Compound, Symmetry, Case, Functional, Remark, Result, observed
Al4InSb5, Imm2, -, "AMSET without the carriers' screening of phonons (r²SCAN's bands fitted to HSE06's, with spin-orbit coupling)", -, "Fröhlich scattering fraction for holes in the impurity-free crystal at 600 K 85 %; ratio of the maximum p-type power factor along the best axis to the worst-axis power factor at the same carrier concentration (AMSET, 600 K) 1.6; p-type PF_max (AMSET, best axis, 600 K) 36.0 μW/(cm K²); p-type conductivity at p = 10¹⁹ cm⁻³ and 600 K (AMSET) 136 S/cm; μp from AMSET at 600 K and 10¹⁹ holes/cm³ 85 cm²/(V s)", -
SrCuSF, P4/nmm, F vacancy, HSE, -, (0/+) charge transition level above the VBM 2.03 eV; (0/+) charge transition level below the CBM 0.84 eV, -
Au3AgCa2Ge4, P-4m2, -, r²SCAN, -, unscreened intraband plasma energy 5.11 eV; minimum Drude plasma frequency over polarization directions 4.88 eV; lowest plasmon energy 13.35 eV; Q_LSP (−ε′/ε″) at 633 nm 0.64; total solar absorptance of an opaque surface 36 %; T_lum (film thickness 10 nm) 45 %, -
In2Bi4S9, P-3c1, "lead incorporated on the bismuth sublattice, Wyckoff position 4d (1/3, 2/3, 0.02)", HSE, -, (-/0) charge transition level above the VBM 0.00 eV; (-/0) charge transition level below the CBM 1.26 eV, -
Al2Y3, P4/mbm, "neutral yttrium vacancy (6-fold site), 30-atom host supercell, Y-rich regime", r²SCAN+D3(BJ)-ATM, -, formation enthalpy 3.20 eV, -
CrAu5, C2/m, -2% uniaxial strain along [001], GGA-PBEsol, -, theoretical energy band gap 0.00 eV, -
CuTlLiF6, P-31c, -, r²SCAN, -, distance to the convex hull 22 meV atom⁻¹; cohesive energy (E_coh) 3.63 eV/atom; crystal density 5.96 g/cm^3; SOC-corrected formation energy -2.193 eV/atom, -
PtPdCa3, P21/c, -, r²SCAN, -, heat of formation -0.73 eV/atom, -
BaPdTeO6, P312, -, r²SCAN, -, rms atomic displacement of barium per Cartesian direction at 0 K 0.038 Å; rms atomic displacement of palladium per Cartesian direction at 0 K 0.031 Å; rms atomic displacement of tellurium per Cartesian direction at 0 K 0.030 Å; rms atomic displacement of oxygen per Cartesian direction at 0 K 0.057 Å, -
AlCu2YSi, I4mm, -, r²SCAN, -, unscreened intraband plasma energy 5.87 eV; minimum Drude plasma frequency over polarization directions 5.43 eV; lowest plasmon energy 14.89 eV; Q_LSP (−ε′/ε″) at 633 nm 0.06; total solar absorptance of an opaque surface 42 %; T_lum (film thickness 10 nm) 34 %, -
cubic TiW(111) [bcc (111)] on a trigonal ZrSe2(0001) substrate, -, -, r²SCAN+rVV10, this method failed a lab check: work of separation, ideal work of separation (W_sep) 2.33 J/m², -
CoPdF6, R-3, at 600 K, r²SCAN+U, -, intragrain lattice thermal conductivity along a for a grain size of 100 nm 3.6 W/mK; lattice thermal conductivity along the b axis within a single 100 nm grain 3.6 W/mK; c-axis κph within one 100 nm crystallite 5.1 W/mK, -
1T-vanadium diselenide, -, "silicon incorporated on the selenium sublattice, 1 out of 18", HSE06+D3(BJ), doubtful, total spin moment ms of the cell 4.979 μB; largest local spin magnetic moment μ_spin 1.668 μB, -
Cu2HfTeSe2, C2/m, -, HSE, -, theoretical smallest direct gap 1.11 eV; theoretical band gap including spin-orbit coupling 0.75 eV; theoretical spin-orbit-corrected direct band-gap energy 1.03 eV, -
Nb4TaB6, Cmmm, -, r²SCAN, -, C11 570 GPa; C12 131 GPa; C13 171 GPa; C22 565 GPa; C23 160 GPa; C33 500 GPa, -
"α-Al(100) on a β-BaCu4S3(010) substrate, lattice match 2", -, -, r²SCAN+rVV10, -, shortest distance across the interface 3.42 Å; interface dipole potential 1.55 eV, -
In3GaS2Se4, Cm, -, r²SCAN, -, "average high-frequency dielectric constant 4.917; n_avg (long-wavelength limit, mean over directions) 2.217", -
Cs4K2BiP, P-6m2, -, r²SCAN+rVV10, -, heat of formation -0.43 eV/atom, -
SnSrBaGe, Amm2, -, GGA-PBEsol, -, softest optical mode frequency at q = 0 (negative if unstable) 65.60 cm⁻¹; e-ph coupling constant 0.234; electronic mean free path at T = 300 K 8.198 nm, -
PbHgF6, R-3, -, DFT-LDA, doubtful: it relaxed to a cell whose proportions differ from the given one's by over 8%, heat of formation -1.90 eV/atom, -
double perovskite Ca2NaIO6, -, "sodium-on-calcium antisite, atomic chemical potentials pinned by the products of host decomposition", r²SCAN with HSE06 band edges, further charges may be stable, energy of defect formation with the Fermi level at the gap centre 0.60 eV, -
Y2Ag3In, Fmmm, -, r²SCAN, -, per-atom electron population of the occupied Y(4d) states 2.1; Y 4d-band center vs. EF (occupied states) -1.99 eV; per-atom electron population of the occupied Ag(4d) states 9.8; Ag 4d-band center vs. EF (occupied states) -4.97 eV; per-atom electron population of the occupied In(5s) states 1.3; In 5s-band center vs. EF (occupied states) -5.89 eV, -
MoW3, Cmcm, -, r²SCAN, -, average Bader charge of W -0.04 e; average Bader charge of Mo 0.13 e, -
SrCa3V4O12, Pm, -, r²SCAN+U and HSE06, signs depend on the cell's orientation, piezoelectric stress coefficient e11 0.52 C/m²; piezoelectric stress coefficient e12 0.38 C/m²; piezoelectric stress coefficient e13 0.12 C/m²; piezoelectric stress coefficient e15 1.36 C/m²; piezoelectric stress coefficient e24 0.05 C/m²; piezoelectric stress coefficient e26 0.03 C/m², -
chalcopyrite zinc tin phosphide, I-42d, -, r²SCAN, signs depend on the cell's orientation, d14 (SHG) 83.7 pm/V, -
FeNi4Al, P4/mmm, -, r²SCAN, -, total magnetic moment per atom 0.75 μB per atom, -
Zn7Mg4Sc, P3m1, -, r²SCAN, -, heat of formation -0.19 eV/atom, -
PdZnSr2O5, Cmc21, aluminum incorporated on the zinc sublattice, HSE, -, (0/+) charge transition level above the VBM 1.42 eV; (0/+) charge transition level below the CBM 0.50 eV, -
OsCl4, Cmmm, -, rev-vdW-DF2, -, largest local spin magnetic moment μ_spin 1.273 μB, -
HfScMg, P4/nmm, -, r²SCAN+rVV10, -, electronic density of states near the Fermi level (within about 0.2 eV) 0.865 states/eV per atom, -
low-temperature monoclinic BaBiO3, P21/c, -, r²SCAN, -, clamped-ion permittivity ε∞ computed with the r2SCAN functional 8.38, BaBiO3 (C2/m): electronic permittivity 5.7
Rh5Ni, Pmmm, -, r²SCAN, -, EFG Vzz (Ni) -1.96 ×10²¹ V/m²; quadrupole asymmetry parameter for nickel 0.68; magnitude of the Ni quadrupole coupling constant 7.69 MHz; Ni NQR frequency ν_NQR (highest line) 4.13 MHz, -